Cd5SSe3Te (space group No. 44) was studied in r²SCAN, where its cell volume V equals 586.2 Å³, its number of formula units Z equals 2 and its volume per atom equals 29.31 Å³. Within vdW-DF3-opt2, Rb (space group No. 229) is found to have a volume of the unit cell (2 atoms) of 167.6 Å³. BaSrO2 (space group No. 187) was studied in r²SCAN, where its unit cell volume equals 74.91 Å³ and its number of formula units Z equals 1. HfTi3O8 (space group P21) was studied in r²SCAN, where its cell volume equals 271.0 Å³ and its number of formula units Z equals 2. Ge2Sb2Te5 (space group No. 8) was studied in GGA-PBE, where its cell volume equals 579.5 Å³, its number of atoms in the cell equals 18 and its volume per atom equals 32.19 Å³. SrTi(BO3)2 (space group No. 148) was studied in r²SCAN, where its cell volume V (hexagonal axes) equals 337.8 Å³, its number of atoms in the cell equals 30 and its volume per atom equals 11.26 Å³. Within MACE-MPA-0 (machine-learned potential), AlGaMgSe4 (space group R3m) is found to have a cell volume V (hexagonal axes) of 516.4 Å³ and a number of formula units Z of 3. Mg2SnZnO4 (space group No. 10) was studied in r²SCAN, where its unit-cell volume equals 91.18 Å³ and its number of formula units Z equals 1. Fe3CoAs4 (space group No. 11) was studied in r²SCAN, where its conventional cell volume (16 atoms) equals 219.5 Å³. Cd2PCl (space group No. 156) was studied in PET-OMat-S (machine-learned potential), where its cell volume V (Z = 1) equals 117.9 Å³ and its volume per atom equals 29.48 Å³. CaLa2AgAl3Ge2 (space group Amm2) was studied in PET-OMat-S (machine-learned potential), where its cell volume (Z = 2) equals 410.6 Å³. Sc2CoIn8 (space group No. 123) was studied in r²SCAN, where its unit cell volume (Z = 1) equals 237.1 Å³. Ca3Fe2PbO9 (space group P-3m1) was studied in r2SCAN+rVV10, where its unit cell volume (Z = 1) equals 185.5 Å³ and its volume per atom equals 12.37 Å³. PbSiC2 (space group No. 186) was studied in PBE+D3, where its unit cell volume equals 115.3 Å³ and its number of formula units Z equals 2. Zn4SeTe3 (space group No. 115) was studied in GGA-PBEsol, where its conventional cell volume (8 atoms) equals 211.7 Å³. Within optB86b-vdW, LaSbOSe2 (space group No. 11) is found to have a volume of the unit cell (Z = 2) of 243.7 Å³.